{"compound": "Ga6MnTa", "space_group": "P4/mmm", "method": "r2SCAN meta-GGA", "total spin moment [μB per formula unit]": 0.00}
{"compound": "orthorhombic Bi2Se3", "space_group": "Pnma", "method": "optB88-vdW", "total magnetic moment [μB/formula unit]": 0.00}
{"compound": "Mg2ZnN2", "space_group": "I4/mmm", "method": "GGA-PBEsol", "magnetic moment [μB/formula unit]": 0.00}
{"compound": "F6Fe2Pb", "space_group": "C2/c", "method": "PBE+U", "remark": "the magnetic order is undecided", "magnetic moment per formula unit [μB]": 0.00}
{"compound": "As7Cs3", "space_group": "P1", "method": "r2SCAN meta-GGA", "total magnetic moment [μB/formula unit]": 0.00}
{"compound": "FeHf2Zn", "space_group": "P4/mmm", "method": "r2SCAN meta-GGA", "magnetic moment [μB/formula unit]": 0.5}
{"compound": "BaPd", "space_group": "Cmcm", "method": "r2SCAN meta-GGA", "total magnetic moment [μB/formula unit]": 0.00}
{"compound": "ReS8Ti2W", "space_group": "P-6m2", "method": "GGA-PBE", "magnetic moment per formula unit [μB]": 0.42}
{"compound": "TbB2C2", "space_group": "P4/mbm", "method": "r2SCAN meta-GGA", "remark": "4f moments left out", "magnetic moment per formula unit [μB]": 0.00}
{"compound": "CsF7Sc2", "space_group": "Cmcm", "method": "r²SCAN+rVV10", "magnetic moment per formula unit [μB]": 0.00}
{"compound": "CoIr2Mo", "space_group": "I4/mmm", "method": "GGA-PBEsol", "remark": "another spin order may be lower", "net moment per formula unit [μB]": 1.18}
{"compound": "Ba2CuPSi2", "space_group": "P3m1", "method": "r²SCAN+rVV10", "total spin moment per formula unit [μB]": 0.00}
{"compound": "FeIr2O12Sr6", "space_group": "C2/m", "method": "PBE+U", "magnetic moment [μB/formula unit]": 8.00}
{"compound": "zinc-blende GaP", "method": "r2SCAN meta-GGA", "net moment [μB/formula unit]": 0.00}
{"compound": "Cu4Gd2GeSi3", "space_group": "P4/mmm", "method": "r²SCAN+rVV10", "remark": "the magnetic order is undecided", "magnetic moment [μB per formula unit]": 0.00}
{"compound": "HfZr2O", "space_group": "C2/c", "method": "r²SCAN+rVV10", "magnetic moment [μB/formula unit]": 0.00}
{"compound": "FeNbO6Pb2", "space_group": "Fm-3m", "method": "PBEsol+SOC", "remark": "another spin order may be lower", "net magnetic moment [μB/formula unit]": 4.90}
{"compound": "CoCr2N3", "space_group": "P3m1", "method": "r2SCAN meta-GGA", "magnetic moment [μB per formula unit]": 0.00}
{"compound": "GeO2", "space_group": "Pa-3", "method": "HSE06 hybrid DFT", "net moment per formula unit [μB]": 0.00}
{"compound": "NbS2", "space_group": "P-6m2", "method": "r²SCAN+rVV10", "total magnetic moment [μB/formula unit]": 0.8}
{"compound": "CsO6ScSn2", "space_group": "P-31m", "method": "r²SCAN+rVV10", "magnetic moment [μB/formula unit]": 0.00}
{"compound": "HgMnTe2", "space_group": "P-4m2", "method": "r2SCAN meta-GGA", "remark": "not the ground state", "magnetic moment per formula unit [μB]": 5.0}
{"compound": "Cu4MoNi3", "space_group": "P-4m2", "method": "DFT-LDA", "magnetic moment [μB/formula unit]": 0.00}
{"compound": "Ga2MnSc8", "space_group": "Immm", "method": "r2SCAN meta-GGA", "magnetic moment [μB/formula unit]": 0.00}